First-principles data

C₃₀H₁₆Cl₂CuN₄O₄ (space group #2)
functional: r²SCAN+rVV10
effective density of states for holes at T = 300 K: 4.1e+20 cm^-3
energy separation to the next valence band of the same spin: 0.26 eV
energy separation between the spin-up and spin-down valence-band maxima: 0.30 eV

Cs₃MnI₅ (space group #140)
functional: r²SCAN+U+rVV10
effective density of states for holes at T = 300 K: 1.2e+20 cm^-3
energy separation to the next valence band of the same spin: 0.00 eV
energy separation between the spin-up and spin-down valence-band maxima: 0.01 eV

Sr₆BiFe(BO₃)₆ (space group #148)
functional: r²SCAN+U
effective density of states for holes at T = 300 K: 4.1e+20 cm^-3
energy separation to the next valence band of the same spin: 0.22 eV
energy separation between the spin-up and spin-down valence-band maxima: 0.04 eV

Cs₂LiFe₃F₁₂ (space group #166)
functional: r²SCAN+U
effective density of states for holes at T = 300 K: 9.2e+19 cm^-3
energy separation to the next valence band of the same spin: 0.44 eV
energy separation between the spin-up and spin-down valence-band maxima: 0.31 eV

Cs₃WF₈ (space group #121)
functional: r²SCAN+U
effective density of states for holes at T = 300 K: 1.5e+21 cm^-3
energy separation to the next valence band of the same spin: 2.32 eV
energy separation between the spin-up and spin-down valence-band maxima: 2.39 eV

Sr3Cr2O8 (space group P1)
functional: r²SCAN+U
effective density of states for holes at T = 300 K: 2.1e+20 cm^-3
energy separation to the next valence band of the same spin: 0.13 eV
energy separation between the spin-up and spin-down valence-band maxima: 2.31 eV

In₃NpF₇ (space group #8)
functional: DFT (r2SCAN)
effective density of states for holes at T = 300 K: 1.1e+20 cm^-3
energy separation to the next valence band of the same spin: 0.01 eV
energy separation between the spin-up and spin-down valence-band maxima: 0.07 eV

NbVO₄ (space group #5)
functional: r²SCAN+U
effective density of states for holes at T = 300 K: 2.3e+19 cm^-3
energy separation to the next valence band of the same spin: 0.56 eV
energy separation between the spin-up and spin-down valence-band maxima: 2.46 eV

Rb3Np2PuS6 (space group C2/m)
functional: r²SCAN+rVV10
effective density of states for holes at T = 300 K: 1.4e+20 cm^-3
energy separation to the next valence band of the same spin: 0.01 eV
energy separation between the spin-up and spin-down valence-band maxima: 2.11 eV

Ca₅Mn₈O₁₃ (space group #160)
functional: r²SCAN+U
effective density of states for holes at T = 300 K: 7.9e+19 cm^-3
energy separation to the next valence band of the same spin: 0.00 eV
energy separation between the spin-up and spin-down valence-band maxima: 0.07 eV

LaCeO2Se (space group P3m1)
functional: DFT (r2SCAN)
effective density of states for holes at T = 300 K: 1.5e+21 cm^-3
energy separation to the next valence band of the same spin: 2.05 eV
energy separation between the spin-up and spin-down valence-band maxima: 2.00 eV

AgCu2Cl6 (space group P-1)
functional: r²SCAN+rVV10
effective density of states for holes at T = 300 K: 1.4e+20 cm^-3
energy separation to the next valence band of the same spin: 0.11 eV
energy separation between the spin-up and spin-down valence-band maxima: 0.30 eV